Calculated properties

Crystal	Symmetry	System	Functional	Result
AtEuF<sub>5</sub>Pb<sub>2</sub>	P4/nmm	-	r²SCAN	mean Bader charge (Pb) 1.44 e; mean Bader charge (Eu) 1.77 e; mean Bader charge (At) -0.62 e; mean Bader charge (F) -0.81 e
Al<sub>2</sub>FeIr<sub>2</sub>PdTi<sub>2</sub>	P-4m2	Ru incorporated on the Ir sublattice (RuIr) (8-fold site), site fraction 1/8	SevenNet-0 (machine-learned potential)	substitution energy 0.41 eV